DFT results

crystal	space group	system	functional	remark	result
InGaSe$_{2}$Te	Cm	-2.25% equibiaxial strain in (001)	optPBE-vdW	-	lowest zone-center optical phonon frequency (negative if imaginary) 11.56 cm-1
CaAg$_{2}$Ga$_{4}$	C2/m	-	r2SCAN	-	ρλ product along the least favorable axis 16.8 ×10⁻¹⁶ Ω m²
Sc$_{2}$NiPd$_{5}$	Pbam	-	r2SCAN	-	average atomic basin volume of scandium from Bader analysis 9.8 Å^3; average atomic basin volume of nickel from Bader analysis 13.3 Å^3; average atomic basin volume of palladium from Bader analysis 17.7 Å^3
Li4Ca(BO3)2	Pnnm	La on Ca's site	HSE06	further charges may be stable	charge-state transition level (1-/1+) referenced to the VBM 5.77 eV; charge-state transition level (1-/1+) under the CBM 0.91 eV
InRhF$_{6}$	C2/m	-	r²SCAN+rVV10	-	ω$_{max}$ 691 cm-1; maximum ω$_{LO}$(Γ) 691 cm-1; phonon band center 299 cm-1; Debye temperature θ$_{D}$ from the average phonon frequency 573 K; widest phononic band gap 29 cm-1; zero-point vibrational energy 55.5 meV per atom
Ga5AlN6	Cmmm	+2% biaxial strain in the (001) plane	PBEsol	without LO-TO splitting	maximum zone-center phonon frequency (no LO-TO splitting) 619 cm-1
BaVO$_{3}$	P1	-	r²SCAN+U	-	valence-band separation E$_{v1}$ − E$_{v2}$ within the VBM spin channel 0.13 eV
ZrPdGeSi	Pmn2$_{1}$	-	PET-OMat-S (machine-learned potential)	-	E$_{form}$ -0.56 eV atom⁻¹
LuCuO2	P63/mmc	-	a fit to the RPA's screening (on r²SCAN's bands)	-	screening wave vector 1.37 Å⁻¹
LuCu$_{2}$Si$_{2}$	I4/mmm	-	r2SCAN	-	real part of the dielectric function at 633 nm 1.2; imaginary part of the relative permittivity at 633 nm 21
BaAuGa$_{2}$	R$\bar{3}$m	-	r2SCAN	-	electronic density of states at the Fermi level N(E$_{F}$) 0.68 per eV per atom
Sc$_{5}$IrIn$_{4}$	P4/mmm	(110) surface, 6.7 Å thick film	HSE06	-	WF 3.94 eV
Sr$_{4}$Zn$_{3}$Si	Pmm2	-	r2SCAN	-	electronic density of states at the Fermi level N(E$_{F}$) 0.64 per eV per atom
Na$_{3}$Zn$_{2}$RuO$_{6}$	C2/m	-	r2SCAN	-	conduction-band density-of-states effective mass 9.4 mₑ; conduction band effective density of states N$_{c}$ at 300 K 7.2e+20 cm⁻³; energy of the next same-spin conduction band above the lowest conduction band 0.13 eV; hole eff. mass 3.6 mₑ; DOS effective mass m*$_{DOS}$ (holes) 8.1 mₑ; effective density of states in the valence band at 300 K 5.7e+20 cm⁻³
Pd6Au5In	Cmmm	-	r2SCAN	-	ρλ product along the least favorable axis 14.8 ×10⁻¹⁶ Ω m²
LaVF$_{7}$	P2$_{1}$2$_{1}$2$_{1}$	-	r²SCAN+U+rVV10	-	calculated direct gap E$_{g}$^dir 1.39 eV
LiCa$_{3}$GaAs$_{2}$S$_{2}$	P2/m	-	r2SCAN	-	bulk elastic modulus 57 GPa
Zr2Co3NiSi4	P-4m2	-	LDA	-	E$_{form}$ -0.91 eV atom⁻¹
V$_{5}$WMo$_{2}$	Pbam	-	r2SCAN	-	bare Drude plasma energy 4.12 eV; minimum principal-axis bare plasma energy ħω_p,min 3.90 eV; energy of the lowest plasmon mode 11.86 eV; LSPR quality factor −ε′/ε″ (λ = 633 nm) 0.13; solar-weighted absorptance of an optically thick sample 34 %; daylight transmittance of a 10 nm film 14 %
Sc$_{12}$Fe$_{6}$Sn	Im$\bar{3}$	-	r2SCAN	-	average volume per atom 19.8 A^3/atom
NaGe$_{2}$H$_{3}$O$_{5}$	P1	-	PBEsol	-	lowest zone-center optical phonon frequency (negative if imaginary) 39.09 cm-1; ⟨ε$_{∞}$⟩ 2.910; mean long-wavelength refractive index 1.706
chalcopyrite BeGeN$_{2}$	-	-	r2SCAN	-	E$_{form}$ -0.76 eV atom⁻¹
half-Heusler TiCoSb	F-43m	(110) surface, ending in TiCoSb over TiCoSb, from the bulk band edges	r2SCAN	-	surface IP 4.57 eV
NbMo7	P4/mmm	(101) surface, ending in NbMo over 2 Mo	r2SCAN	-	WF 3.73 eV